DFT results

r2SCAN run on orthorhombic CuHf₂N (Cmcm, no. 63) finished: interband ε2 at 3 eV = 11, interband ε2 at 5 eV = 7.0
r2SCAN run on orthorhombic MgLiPO₄ (Pnma, no. 62) finished: P a-axis RMS displacement at 298 K = 0.063 angstrom, u_rms(P) along b at 298 K = 0.065 angstrom, root mean square atomic displacement (P, ∥ c, 298 K) = 0.059 angstrom, O a-axis RMS displacement at 298 K = 0.081 angstrom, u_rms(O) along b at 298 K = 0.082 angstrom, root mean square atomic displacement (O, ∥ c, 298 K) = 0.075 angstrom